Simulation summary

Within DFT-LDA, In3PSb2 [Imm2, #44] is found to have a bulk modulus K of 54 GPa.

Within r2SCAN+rVV10, HgCsSiTe3 [P-1, #2] is found to have a density ρ of 5.62 g/cm3 and a cohesive energy (E_coh) of 2.84 eV atom⁻¹.

FeCoNi2Be6 intermetallic [P4/mmm, #123] was studied in r2SCAN meta-GGA, where its calculated energy gap equals 0.00 eV.

Within DFT (PBEsol), YbAg intermetallic [Pm-3m, #221] is found to have a λ × mean-squared phonon energy of 15 meV² and an ω_log of 7.6 meV.